| Formula | Space group | Case | Functional | Remark | Result |
|---|---|---|---|---|---|
| La3CuSiS7 | P6_3, no. 173 | vanadium-for-Cu substitution | DD-RSH-CAM | further charges may be stable | E_CBM - E(+2/+1) 1.83 eV |
| (001) NbSiSb surface | P4/nmm, no. 129 | - | DFT-r2SCAN | - | O adsorption energy (r2SCAN) 0.966 eV |
| Li4ScIn3Te8 | C2/m | - | DFT-HSE06 | - | volume per atom 26.7 Å³/atom |
| NaLiAg2Cl6 | C2/c, no. 15 | - | r2SCAN+rVV10 | - | electric field gradient V_zz at Na -0.35 ×10²¹ V/m²; asymmetry parameter of the electric field gradient at Na 0.18; magnitude of the Na quadrupole coupling constant 0.886 MHz; highest NQR transition frequency for Na 0.445 MHz; electric field gradient V_zz at Li -0.08 ×10²¹ V/m²; asymmetry parameter of the electric field gradient at Li 0.34 |
| Rh2NiAl3 | P4/mmm | - | SevenNet-l3i5 (machine-learned potential) | - | ΔH_f -0.96 eV atom⁻¹ |
| WRh6Sn | P4/mmm, no. 123 | - | PET-OMat-S (machine-learned potential) | - | ΔH_f -0.31 eV atom⁻¹ |
| NbPd3Al2 | P4/mmm, no. 123 | - | DFT-r2SCAN | - | (ρλ)_max (worst transport axis) 12.3 ×10⁻¹⁶ Ω m² |
| BN | - | Zr migration by the interstitial mechanism, zinc-blende, charge +4 | RPA+ on r2SCAN's orbitals | In r2SCAN a form with the displaced host atom further from the guest, or the host further rearranged, lies up to 0.6 eV below the lowest compact form; this method missed its lab check | three-dimensional diffusion barrier 3.81 eV |
| BiInMn2O6 | R3 | - | DFT-r2SCAN | - | lattice constant a 5.405 Å; c-axis length 13.93 Å |
| RbYS2(0001) grown on RbLuO2(0001), lattice match 2 | - | - | r2SCAN+rVV10 | - | ideal work of separation (W_sep) 1.12 J/m2; minimum distance across the interface d_min 2.62 Å; interfacial dipole 0.0645 eV |
| BaSrF2 | R-3m | -1.5% biaxial strain in the (0001) plane | HSE12s | - | lowest optical phonon frequency at Γ (imaginary shown as negative) 75.43 cm⁻¹ |
| HfTi2Ni2Pd2As4 | Pm, no. 6 | electrons | r2SCAN with spin–orbit coupling | The undoped crystal's own electrons and holes change the coefficient by 10 μV/K or more up to 10²¹ per cm³ at 300 K, up to 10²¹ at 600 K and up to 10²¹ at 900 K, and the second set's often at heavier doping and lower temperature too. Those values, of which some even have their sign reversed, hang on the overlap, and on giving electrons and holes the same relaxation time. r2SCAN can close a real gap. HSE06 gives these bands no gap | Seebeck coefficient at 300 K and a carrier concentration of 1e+18 cm⁻³ -6 uV/K; Seebeck coefficient at 300 K and a carrier concentration of 1e+19 cm⁻³ -8 uV/K; Seebeck coefficient at 300 K and a carrier concentration of 1e+20 cm⁻³ -24 uV/K; Seebeck coefficient at 300 K and a carrier concentration of 1e+21 cm⁻³ -68 uV/K |
| titanium digermanide (001) grown on Zr2N2S(0001) | - | - | r2SCAN+rVV10 | this method failed a lab check: work of separation | ideal work of separation (W_sep) 1.42 J/m2 |
| LaOs2B2 | Fddd, no. 70 | - | r2SCAN, with independent particles | - | film k at 365 nm 2.28; Re(ñ) of the film at 365 nm 3.28 |
| NbW3(PO4)6 | P1 | - | r2SCAN+U | - | shortest P–O distance 1.49 Å; shortest W–O distance 1.89 Å; shortest Nb–O distance 1.95 Å |
| Ag2CmO4 | C2/c, no. 15 | - | DFT-r2SCAN | - | effective mass of holes at 21° to the ab-plane normal 1.4 m_0; hole effective mass along [10−1] 9.2 m_0; m_h* along b 44 m_0 |
| Mg3VO4 | P2/c | - | r2SCAN+U shifted to the HSE06 gap | - | refractive index at 589 nm normal to the bc plane 1.84; refractive index along the b axis at 589 nm 1.86; n_c(589 nm) 1.90 |
| RaCe2CoS5 | I4/mcm | - | DFT-HSE06 | - | computed E_g 2.39 eV |
| CdAl4As4Se | R3m, no. 160 | Mg-for-Al substitution (MgAl), site 3a at 0 0 0.59 | DFT-HSE06 | further charges may be stable | acceptor ionization energy (0/-1) 0.09 eV; E_CBM - E(0/-1) 2.15 eV |
| CaSiAs2 | I-42d, no. 122 | - | DFT-r2SCAN | - | powder d_eff 27.5 pm/V; largest nonlinear optical coefficient d with fundamental and second harmonic polarised in the same direction 37.6 pm/V; Miller δ 0.046 pm/V |
| K2AlF6 | - | (10-10) film, about 10 Å thick (on the ordered crystal's own axes), with Na for the outermost K | HSE12 | - | computed E_g 0.00 eV |
| K4GeO4 | P-1 | holes | HSE06 with spin–orbit coupling | The holes are so heavy that they may hop rather than move in bands, which the calculation assumes | Seebeck coefficient at 600 K and a carrier concentration of 1e+18 cm⁻³ 812 uV/K; Seebeck coefficient at 600 K and a carrier concentration of 1e+19 cm⁻³ 613 uV/K; Seebeck coefficient at 600 K and a carrier concentration of 1e+20 cm⁻³ 415 uV/K; Seebeck coefficient at 600 K and a carrier concentration of 1e+21 cm⁻³ 218 uV/K |
| NiZnGa | P4_2/mmc, no. 131 | - | PBEsol+DMFT | - | highest long-lived on-site d-electron moment in the paramagnetic (PM) phase 0.043 Bohr magnetons; highest instantaneous on-site magnetic moment of the d electrons 0.944 Bohr magnetons; QP mass enhancement 1.131 |
| barium zirconate (100)/strontium orthotitanate (001) heterostructure | - | - | r2SCAN+rVV10 with HSE06 band edges | - | valence band offset ΔE_v (positive if lower in Sr2TiO4) 0.109 eV; conduction band offset ΔE_c (positive if lower in Sr2TiO4) 1.25 eV |
| Cu6MgAl | P-6m2, no. 187 | on the lattice of Cu6ZnAl | DFT-r2SCAN | - | ⟨d_NN⟩ 2.533 Å; mean Mg-site bond distance (CN = 12) 2.581 Å |
| Fe2Pd3Pt2 | Cmmm | - | DFT-r2SCAN | - | absolute value of the spin moment μ_S at the Fe site (SOC included) 3.33 Bohr magnetons; absolute value of the spin moment μ_S at the Pt site (SOC included) 0.26 Bohr magnetons |
| rhombohedral BaBiO3 | R-3 | Na substituting for Ba, 1 in 6 | DFT-r2SCAN | - | density of states within about 0.4 eV of the Fermi energy 0.099 states/eV per atom |
| non-crystalline Se-As-Ga (36 at.% As and 19 at.% Ga, balance Se) | - | - | r2SCAN with HSE06's shift | a learned potential made the glass | n at 1550 nm 3.000 |
| xenotime-type ScAsO4 | - | - | r2SCAN with spin–orbit coupling | - | energy separation of the spin-split valence bands 0.00 meV; VB spin-splitting coefficient α 0.00 eV Å; spin splitting of the conduction band 0.00 meV; k-linear conduction-band spin-splitting coefficient 0.00 eV Å |
| La5Si2Te | Fmmm, no. 69 | - | DFT-r2SCAN | doubtful: this method may have relaxed the cell to another structure than the given one | density of states within about 0.4 eV of the Fermi energy 1.056 states/eV per atom |
| clinopyroxene MgGeO3 | C2/c | holes | r2SCAN with spin–orbit coupling | - | Seebeck coefficient at 900 K and a carrier concentration of 1e+18 cm⁻³ 792 uV/K; Seebeck coefficient at 900 K and a carrier concentration of 1e+19 cm⁻³ 593 uV/K; Seebeck coefficient at 900 K and a carrier concentration of 1e+20 cm⁻³ 395 uV/K; Seebeck coefficient at 900 K and a carrier concentration of 1e+21 cm⁻³ 199 uV/K |
| Y3CuSi2 | Pnma | - | DFT-r2SCAN | - | ΔH_f -0.73 eV atom⁻¹ |